First-principles data

Within r²SCAN, cubic CaCu3O4 [Pm-3n] is found to have a F_vib including zero-point energy at 50 K of 59 meV/atom, a F_vib including zero-point energy at 100 K of 58 meV/atom, a F_vib including zero-point energy at 200 K of 50 meV/atom, a F_vib including zero-point energy at 298 K of 34 meV/atom, a F_vib including zero-point energy at 600 K of -54 meV/atom and a F_vib including zero-point energy at 1000 K of -227 meV/atom. Sr2Bi2O5 [P21/c] was studied in r²SCAN, where its F_vib including zero-point energy at 50 K equals 45 meV/atom, its F_vib including zero-point energy at 100 K equals 41 meV/atom, its F_vib including zero-point energy at 200 K equals 24 meV/atom, its F_vib including zero-point energy at 298 K equals -1 meV/atom, its F_vib including zero-point energy at 600 K equals -121 meV/atom and its F_vib including zero-point energy at 1000 K equals -337 meV/atom. rhombohedral LiRhF6 [R-3] was studied in r²SCAN, where its F_vib including zero-point energy at 50 K equals 57 meV/atom, its F_vib including zero-point energy at 100 K equals 54 meV/atom, its F_vib including zero-point energy at 200 K equals 42 meV/atom, its F_vib including zero-point energy at 298 K equals 21 meV/atom, its F_vib including zero-point energy at 600 K equals -79 meV/atom and its F_vib including zero-point energy at 1000 K equals -269 meV/atom. Within r²SCAN, rhombohedral NaHoS2 [R-3m] is found to have a F_vib including zero-point energy at 50 K of 33 meV/atom, a F_vib including zero-point energy at 100 K of 30 meV/atom, a F_vib including zero-point energy at 200 K of 12 meV/atom, a F_vib including zero-point energy at 298 K of -16 meV/atom, a F_vib including zero-point energy at 600 K of -144 meV/atom and a F_vib including zero-point energy at 1000 K of -374 meV/atom. Within r2SCAN+rVV10, tetragonal Cs3Mg2Cl7 [I4/mmm] is found to have a F_vib including zero-point energy at 50 K of 25 meV/atom, a F_vib including zero-point energy at 100 K of 19 meV/atom, a F_vib including zero-point energy at 200 K of -5 meV/atom, a F_vib including zero-point energy at 298 K of -40 meV/atom, a F_vib including zero-point energy at 600 K of -191 meV/atom and a F_vib including zero-point energy at 1000 K of -452 meV/atom. Within r2SCAN+rVV10, monoclinic Pb6SeS5 [C2/m] is found to have a F_vib including zero-point energy at 50 K of 18 meV/atom, a F_vib including zero-point energy at 100 K of 9 meV/atom, a F_vib including zero-point energy at 200 K of -22 meV/atom, a F_vib including zero-point energy at 298 K of -64 meV/atom, a F_vib including zero-point energy at 600 K of -240 meV/atom and a F_vib including zero-point energy at 1000 K of -532 meV/atom. Within r²SCAN, tetragonal SrRu2P2 [I4/mmm] is found to have a F_vib including zero-point energy at 50 K of 42 meV/atom, a F_vib including zero-point energy at 100 K of 39 meV/atom, a F_vib including zero-point energy at 200 K of 25 meV/atom, a F_vib including zero-point energy at 298 K of 0.0 meV/atom, a F_vib including zero-point energy at 600 K of -116 meV/atom and a F_vib including zero-point energy at 1000 K of -327 meV/atom. Within r2SCAN+U+rVV10, tetragonal Cs3MnCl5 [I4/mcm] is found to have a F_vib including zero-point energy at 50 K of 19 meV/atom, a F_vib including zero-point energy at 100 K of 10 meV/atom, a F_vib including zero-point energy at 200 K of -22 meV/atom, a F_vib including zero-point energy at 298 K of -65 meV/atom, a F_vib including zero-point energy at 600 K of -241 meV/atom and a F_vib including zero-point energy at 1000 K of -534 meV/atom. Within r2SCAN+rVV10, ZnC4N2S4O8F12 [P21/c] is found to have a F_vib including zero-point energy at 50 K of 99 meV/atom, a F_vib including zero-point energy at 100 K of 96 meV/atom, a F_vib including zero-point energy at 200 K of 86 meV/atom, a F_vib including zero-point energy at 298 K of 69 meV/atom, a F_vib including zero-point energy at 600 K of -12 meV/atom and a F_vib including zero-point energy at 1000 K of -170 meV/atom. Within r²SCAN, cubic niobium monoxide [Pm-3m] is found to have a F_vib including zero-point energy at 50 K of 60 meV/atom, a F_vib including zero-point energy at 100 K of 59 meV/atom, a F_vib including zero-point energy at 200 K of 50 meV/atom, a F_vib including zero-point energy at 298 K of 33 meV/atom, a F_vib including zero-point energy at 600 K of -57 meV/atom and a F_vib including zero-point energy at 1000 K of -232 meV/atom. tetragonal Be2GeSiN4 [I-4] was studied in r²SCAN, where its F_vib including zero-point energy at 50 K equals 110 meV/atom, its F_vib including zero-point energy at 100 K equals 109 meV/atom, its F_vib including zero-point energy at 200 K equals 107 meV/atom, its F_vib including zero-point energy at 298 K equals 100 meV/atom, its F_vib including zero-point energy at 600 K equals 53 meV/atom and its F_vib including zero-point energy at 1000 K equals -58 meV/atom. Within r²SCAN, cubic thallium hexafluorosilicate [Fm-3m] is found to have a F_vib including zero-point energy at 50 K of 52 meV/atom, a F_vib including zero-point energy at 100 K of 46 meV/atom, a F_vib including zero-point energy at 200 K of 26 meV/atom, a F_vib including zero-point energy at 298 K of -3 meV/atom, a F_vib including zero-point energy at 600 K of -130 meV/atom and a F_vib including zero-point energy at 1000 K of -354 meV/atom. Within r²SCAN, orthorhombic TaW [Imma] is found to have a F_vib including zero-point energy at 50 K of 28 meV/atom, a F_vib including zero-point energy at 100 K of 24 meV/atom, a F_vib including zero-point energy at 200 K of 5 meV/atom, a F_vib including zero-point energy at 298 K of -25 meV/atom, a F_vib including zero-point energy at 600 K of -162 meV/atom and a F_vib including zero-point energy at 1000 K of -403 meV/atom. Within r²SCAN, cubic Cu3MnSe4 [P-43m] is found to have a F_vib including zero-point energy at 50 K of 27 meV/atom, a F_vib including zero-point energy at 100 K of 22 meV/atom, a F_vib including zero-point energy at 200 K of 0.0 meV/atom, a F_vib including zero-point energy at 298 K of -33 meV/atom, a F_vib including zero-point energy at 600 K of -179 meV/atom and a F_vib including zero-point energy at 1000 K of -431 meV/atom. Within r²SCAN, Cs4CaMg3F12 [R-3m] is found to have a F_vib including zero-point energy at 50 K of 42 meV/atom, a F_vib including zero-point energy at 100 K of 39 meV/atom, a F_vib including zero-point energy at 200 K of 23 meV/atom, a F_vib including zero-point energy at 298 K of -3 meV/atom, a F_vib including zero-point energy at 600 K of -122 meV/atom and a F_vib including zero-point energy at 1000 K of -337 meV/atom. Within r²SCAN, alpha-zinc orthovanadate is found to have a F_vib including zero-point energy at 50 K of 69 meV/atom, a F_vib including zero-point energy at 100 K of 67 meV/atom, a F_vib including zero-point energy at 200 K of 58 meV/atom, a F_vib including zero-point energy at 298 K of 42 meV/atom, a F_vib including zero-point energy at 600 K of -45 meV/atom and a F_vib including zero-point energy at 1000 K of -214 meV/atom.